Computed values

La2O2Se (space group No. 164), Se_{i}
functional: r2SCAN with HSE06 band edges
transition level ε(0/−) measured from the VBM: 1.37 eV
transition level ε(0/−) measured down from the CBM: 2.02 eV
transition level ε(−/2−) measured from the VBM: 1.37 eV
transition level ε(−/2−) measured down from the CBM: 2.01 eV

double perovskite PtZnLa2O6, Mg_{La}
functional: r2SCAN with HSE06 band edges
remark: further charges may be stable
transition level ε(0/−) measured from the VBM: 0.42 eV
transition level ε(0/−) measured down from the CBM: 2.92 eV

Ga2Ag2Se3S (space group No. 5), N_{Se}, Wyckoff 4c, x = 0.24, y = 0.24, z = 0.27
functional: DD-RSH-CAM
transition level ε(0/−) measured from the VBM: 0.46 eV
transition level ε(0/−) measured down from the CBM: 1.65 eV

delafossite AgScO2 (space group R-3m), Sr on Ag's site
functional: hybrid DFT (HSE06)
remark: further charges may be stable
transition level ε(+/0) measured from the VBM: 3.15 eV
transition level ε(+/0) measured down from the CBM: 0.36 eV

inverse spinel SnZn2O4 (space group No. 74), H_{i}
functional: r2SCAN with HSE06 band edges
transition level ε(+/0) measured from the VBM: 2.79 eV
transition level ε(+/0) measured down from the CBM: 0.03 eV

Cu2CdSnS4 (space group Pmn21), Cd on Cu's site
functional: r2SCAN with HSE06 band edges
transition level ε(+/0) measured from the VBM: 1.12 eV
transition level ε(+/0) measured down from the CBM: 0.01 eV

Ca3MgO4 (space group Cmmm), Li on Mg's site
functional: DD-RSH-CAM
remark: further charges may be stable
transition level ε(+/0) measured from the VBM: 1.31 eV
transition level ε(+/0) measured down from the CBM: 6.00 eV
transition level ε(0/−) measured from the VBM: 1.68 eV
transition level ε(0/−) measured down from the CBM: 5.63 eV

hexagonal La2O3, Al_{La}–N_{O} center
functional: PBE0
remark: the host may rearrange around Al_La–N_O(+7); Al_La–N_O(+7) may not be converged; Al_La–N_O(+5) may not be converged
transition level ε(7+/5+) measured from the VBM: 0.91 eV

Cd4OS3 (space group Pmn21), interstitial O
functional: r2SCAN with HSE06 band edges
transition level ε(+/0) measured from the VBM: 0.86 eV
transition level ε(+/0) measured down from the CBM: 0.90 eV

double perovskite Ba2MgWO6 (space group Fm-3m), Mg on W's site
functional: r2SCAN with HSE06 band edges
transition level ε(3−/4−) measured from the VBM: 2.39 eV
transition level ε(3−/4−) measured down from the CBM: 1.93 eV

β-SrNH, Na_{Sr}
functional: hybrid DFT (HSE06)
transition level ε(+/−) measured from the VBM: 0.40 eV
transition level ε(+/−) measured down from the CBM: 2.77 eV

scheelite VScO4, Sc_{V}
functional: hybrid DFT (HSE06)
transition level ε(0/2−) measured from the VBM: 1.49 eV
transition level ε(0/2−) measured down from the CBM: 2.49 eV

In4AsP3 (space group No. 215), Ge_{P}
functional: r2SCAN+rVV10 with HSE06 band edges
transition level ε(0/−) measured from the VBM: 0.20 eV
transition level ε(0/−) measured down from the CBM: 0.94 eV

Nb2Se9 (space group No. 2), N_{Se}, 2i site at (0.08, 0.84, 0.17)
functional: r2SCAN+rVV10 with HSE06 band edges
transition level ε(+/0) measured from the VBM: 0.43 eV
transition level ε(+/0) measured down from the CBM: 1.05 eV
transition level ε(0/−) measured from the VBM: 1.04 eV
transition level ε(0/−) measured down from the CBM: 0.44 eV

Nb2Ba4O9 (space group No. 176), Tm_{Ba}, crystallographic site 4f, x/a = 1/3, y/b = 2/3, z/c = 0.14
functional: hybrid DFT (HSE06)
remark: 4f levels left out
transition level ε(+/0) measured from the VBM: 4.23 eV
transition level ε(+/0) measured down from the CBM: 0.93 eV
transition level ε(0/−) measured from the VBM: 4.45 eV
transition level ε(0/−) measured down from the CBM: 0.71 eV

zinc blende GaAs, Cu_{Ga}–N_{As} center
functional: hybrid DFT (HSE06)
transition level ε(0/−) measured from the VBM: 0.12 eV
transition level ε(0/−) measured down from the CBM: 1.23 eV
transition level ε(−/2−) measured from the VBM: 0.46 eV
transition level ε(−/2−) measured down from the CBM: 0.89 eV

SnPtSe (space group No. 29), H_{i}
functional: hybrid DFT (HSE06)
transition level ε(+/0) measured from the VBM: 0.64 eV
transition level ε(+/0) measured down from the CBM: 0.00 eV

Ga2Ag2TeSe3 (space group No. 5), N_{Te}
functional: r2SCAN+rVV10 with HSE06 band edges
transition level ε(0/−) measured from the VBM: 0.04 eV
transition level ε(0/−) measured down from the CBM: 1.33 eV

Zn3TeS2 (space group Cc), S on Zn's site, site 4a at 0.04 0.4 0.03
functional: r2SCAN with HSE06 band edges
transition level ε(+/0) measured from the VBM: 0.54 eV
transition level ε(+/0) measured down from the CBM: 2.04 eV
transition level ε(−/2−) measured from the VBM: 1.66 eV
transition level ε(−/2−) measured down from the CBM: 0.91 eV

NdSF (space group No. 129), Nd_{i}
functional: hybrid DFT (HSE06)
remark: 4f levels left out
transition level ε(3+/2+) measured from the VBM: 1.94 eV
transition level ε(3+/2+) measured down from the CBM: 0.22 eV
transition level ε(2+/+) measured from the VBM: 2.06 eV
transition level ε(2+/+) measured down from the CBM: 0.10 eV

In2Bi4S9 (space group No. 165), S_{Bi}, crystallographic site 4d, x/a = 1/3, y/b = 2/3, z/c = 0.31
functional: r2SCAN+rVV10 with HSE06 band edges
remark: further charges may be stable
transition level ε(+/−) measured from the VBM: 0.46 eV
transition level ε(+/−) measured down from the CBM: 0.79 eV

α-quartz GeO2 (space group No. 152), S_{O}
functional: DFT (r2SCAN)
remark: the host may rearrange around S_O(+2)
transition level ε(2+/+) measured from the VBM: 0.24 eV

monoclinic HfO2 (space group No. 14), Ca_{Hf}–In_{Hf} center
functional: PBE0
remark: the host may rearrange around Ca_Hf–In_Hf(-1)
transition level ε(−/3−) measured from the VBM: 2.06 eV

Zr3HfO8 (space group No. 121), H_{i}
functional: hybrid DFT (HSE06)
transition level ε(+/−) measured from the VBM: 4.06 eV
transition level ε(+/−) measured down from the CBM: 1.78 eV

Zn2GeSiN4 (space group No. 4), Al_{Ge}
functional: r2SCAN with HSE06 band edges
remark: further charges may be stable
transition level ε(0/−) measured from the VBM: 0.59 eV
transition level ε(0/−) measured down from the CBM: 3.56 eV

BiAgS2 (space group No. 166), Sr_{Ag}
functional: r2SCAN with HSE06 band edges
remark: further charges may be stable
transition level ε(+/0) measured from the VBM: 1.11 eV
transition level ε(+/0) measured down from the CBM: 0.00 eV

In3AgP2Te2 (space group No. 115), Te_{P}
functional: DD-RSH-CAM
transition level ε(+/0) measured from the VBM: 0.84 eV
transition level ε(+/0) measured down from the CBM: 0.00 eV

ZrBaN2 (space group No. 129), Ba_{i}
functional: hybrid DFT (HSE06)
remark: further charges may be stable
transition level ε(2+/+) measured from the VBM: 2.05 eV
transition level ε(2+/+) measured down from the CBM: 0.02 eV
transition level ε(+/0) measured from the VBM: 2.07 eV
transition level ε(+/0) measured down from the CBM: 0.00 eV

SnAu2BaS4 (space group No. 20), N_{S}, Wyckoff 8c, x = 0.22, y = 0.32, z = 0.01
functional: r2SCAN+rVV10 with HSE06 band edges
remark: further charges may be stable
transition level ε(0/−) measured from the VBM: 0.25 eV
transition level ε(0/−) measured down from the CBM: 1.23 eV

CdGaSbS (space group R3m), N on S's site
functional: r2SCAN+rVV10 with HSE06 band edges
transition level ε(0/−) measured from the VBM: 0.03 eV
transition level ε(0/−) measured down from the CBM: 0.88 eV

tetragonal double perovskite GaSr2SbO6, N_{O}, Wyckoff 4e, x = 0, y = 0, z = 0.25
functional: DD-RSH-CAM
transition level ε(+/0) measured from the VBM: 2.33 eV
transition level ε(+/0) measured down from the CBM: 2.29 eV
transition level ε(0/−) measured from the VBM: 3.28 eV
transition level ε(0/−) measured down from the CBM: 1.33 eV

PbNaB5O9 (space group No. 14), Na_{Pb}
functional: r2SCAN with HSE06 band edges
remark: further charges may be stable
transition level ε(0/−) measured from the VBM: 2.07 eV
transition level ε(0/−) measured down from the CBM: 3.88 eV